Calculated properties

Within r2SCAN with spin–orbit coupling, K2Ni3S4 (Fddd, orthorhombic) (remark: The undoped crystal's own electrons and holes change the coefficient by 10 μV/K or more up to 10¹⁸ per cm³ at 600 K and up to 10¹⁹ at 900 K, and the second set's often at heavier doping and lower temperature too. Those values, of which some even have their sign reversed, hang on the gap, and on giving electrons and holes the same relaxation time. r2SCAN usually makes a gap too narrow. HSE06 gives these bands a gap of 2.20 eV) is found to have a undoped Seebeck coefficient (a, 600 K) of -138 μV/K, a undoped Seebeck coefficient (a, 900 K) of -196 μV/K, a undoped Seebeck coefficient (b, 600 K) of -288 μV/K, a undoped Seebeck coefficient (b, 900 K) of -261 μV/K and a undoped Seebeck coefficient (c, 600 K) of -961 μV/K.
MnRuAs2 (Pmn21) was studied in r2SCAN with spin–orbit coupling, where its spin magnetisation equals 0.59 T.
Ca2Rh4InSb3 (P-4m2, tetragonal) was studied in r²SCAN, where its absorption of a small sphere in water (400 to 700 nm) equals 27 μm²/μm³ and its absorption of a small sphere in water (700 to 1350 nm) equals 6.0 μm²/μm³.
Within r²SCAN, FeCo7 (Im-3m, cubic) is found to have a volume of 11.1 Å³ per atom.
Cu6B12O25 (P1, triclinic) was studied in r2SCAN+U (remark: the magnetic order is undecided), where its largest atomic moment equals 0.73 μB, its magnetisation equals 0.12 T and its lead of parallel spins over the best other order equals -3 meV per magnetic atom.
Within r²SCAN, Mg3PtO2(BO3)2 (C2/m, monoclinic) is found to have a vibrational free energy (50 K) of 95 meV/atom, a vibrational free energy (100 K) of 95 meV/atom, a vibrational free energy (200 K) of 90 meV/atom, a vibrational free energy (298 K) of 79 meV/atom, a vibrational free energy (600 K) of 15 meV/atom and a vibrational free energy (1000 K) of -120 meV/atom.
Li2ZnF4 (C2/m, monoclinic) was studied in r²SCAN, where its energy above hull equals 26 meV/atom, its cohesive energy equals 4.06 eV/atom and its density equals 3.25 g/cm³.
Within r²SCAN, Mg6Ir2Cu (P-3m1, trigonal) is found to have a plasma frequency of 4.77 eV, a rms Fermi velocity of 5.91 ×10⁵ m/s, a resistivity times mean free path of 14.5 ×10⁻¹⁶ Ω m², a lowest plasma frequency of 4.28 eV, a highest plasma frequency of 5.00 eV and a resistivity times mean free path along best axis of 13.6 ×10⁻¹⁶ Ω m².